compound  symmetry  method  result
Al2GaC  R-3m  r2SCAN  conventional cell volume (hexagonal axes, Z = 3) 175.8 Å³
Ni6ZrP4  P-6m2  r2SCAN  unit cell volume (Z = 1) 130.6 Å³; volume per atom 11.88 Å³
CsRbBr2Cl4  R-3m  HSE06  unit-cell volume (hexagonal axes) 810.9 Å³; number of formula units Z 3
RhAuO2  P6_3/mmc  LDA  cell volume 97.56 Å³; number of atoms in the cell 8
laffittite (HgAgAsS3)  -  HSE06  unit cell volume (Z = 4) 555.1 Å³
Ga2MnV3C2  P3m1  r2SCAN  unit cell volume (8 atoms) 94.04 Å³
Zn3CdS3Se  R3m  PBEsol  cell volume V (hexagonal axes) 511.1 Å³; number of atoms in the cell 24
MnYSi  P4/nmm  mBEEF  conventional cell volume (Z = 2) 110.2 Å³
WTaLiO6  P312  r2SCAN  volume of the conventional unit cell (9 atoms) 108.0 Å³
Bi8B27O36F9  P1  r2SCAN+rVV10  conventional cell volume 1052 Å³; number of atoms in the cell 80
Mg2RuIn  P63/mmc  MACE-MPA-0 (machine-learned potential)  unit cell volume 159.3 Å³; number of formula units Z 2
GaAlY6C2  Fm-3m  HSE12+SOC  volume of the conventional unit cell 920.8 Å³; number of formula units Z 4; volume per atom 23.02 Å³
ZnMo  P2_1/m  r2SCAN  unit cell volume 58.89 Å³; number of formula units Z 2
PbAlBa2S6  P4/mmm  BLYP  cell volume V 283.1 Å³; number of atoms in the cell 10
BaRuN3  Cmcm  PET-OMAD-S (machine-learned potential)  unit cell volume 314.2 Å³; number of formula units Z 4
AlCd2AgSe4  P1  r2SCAN  unit cell volume (8 atoms) 214.3 Å³